First-principles data

Calculations on As1 Ca2 Mg1 N1 (P4/mmm) with DFT-HSE06 yield a cell volume V of 95.85 Å³ and a number of atoms in the cell of 5.
With BEEF-vdW, we obtain for Li3 Ni7 (C2/m) a volume of the conventional unit cell (Z = 2) of 224.5 Å³.
With SevenNet-0 (machine-learned potential), we obtain for KAuC2N2 (R-3) a volume of the unit cell (hexagonal axes) of 1312 Å³ and a number of atoms in the cell of 54.
With r2SCANh, we obtain for Cu16 Ge8 S32 Sn1 Zn7 (P-4) a unit cell volume of 1209 Å³ and a number of atoms in the cell of 64.
Calculations on Hf1 O4 Zr1 (I41/a) with SevenNet-0 (machine-learned potential) yield a cell volume V (24 atoms) of 276.6 Å³ and a volume per atom of 11.52 Å³.
With DFT-r2SCAN, we obtain for Ag1 Bi2 Na3 O6 (C2) a unit-cell volume of 332.4 Å³ and a number of atoms in the cell of 24.
Calculations on Pb2SeTe (Pmm2) with PET-OMat-S (machine-learned potential) yield a unit-cell volume of 133.0 Å³ and a number of formula units Z of 1.
With DFT-r2SCAN, we obtain for Pb2VO2(SeO3)2Cl (P21) a cell volume (28 atoms) of 444.4 Å³.
With HSE12, we obtain for OsNi6Cu (P4/mmm) a unit cell volume (Z = 1) of 87.66 Å³.
Calculations on Ru3Rh (Pm-3m) with DFT-PBEsol yield a unit-cell volume (4 atoms) of 53.52 Å³.
With DFT (LDA), we obtain for Al1 Ga1 P1 Sb1 (Pmm2) a cell volume V of 95.17 Å³ and a number of formula units Z of 1.
Calculations on Al1 Au1 (R-3m) with DFT-PBEsol yield a unit cell volume (hexagonal axes, Z = 3) of 99.20 Å³.